{"formula": "orthorhombic AuSrBaGeSi2", "sg": "Fmmm", "xc": "r2SCAN", "interband ε2 (0.5 eV)": 8.1, "interband ε2 (0.75 eV)": 10, "interband ε2 (1 eV)": 25, "interband ε2 (1.25 eV)": 16, "interband ε2 (1.5 eV)": 15, "interband ε2 (2 eV)": 18}
{"formula": "La2PdAuZn4", "sg": "Amm2", "xc": "r2SCAN", "interband ε2 (3 eV)": 12, "interband ε2 (5 eV)": 6.3}
{"formula": "hexagonal AuCu6Ge", "sg": "P-6m2", "xc": "r2SCAN", "interband ε2 (0.5 eV)": 124, "interband ε2 (0.75 eV)": 95, "interband ε2 (1 eV)": 57, "interband ε2 (1.25 eV)": 42, "interband ε2 (1.5 eV)": 23, "interband ε2 (2 eV)": 13}
{"formula": "tetragonal CrMo2Ge", "sg": "P4_2/mmc", "xc": "r2SCAN", "interband ε2 (0.5 eV)": 78, "interband ε2 (0.75 eV)": 64, "interband ε2 (1 eV)": 42, "interband ε2 (1.25 eV)": 33, "interband ε2 (1.5 eV)": 31, "interband ε2 (2 eV)": 32}